Task: estimate the DFT (r2SCAN) result for Sc2CdAl intermetallic [Fm-3m].
Answer: magnetic moment per formula unit 0.00 μB

Task: estimate the hybrid DFT (HSE06) result for MgHgO2 [P63/mmc].
Answer: total magnetic moment per formula unit 0.00 μB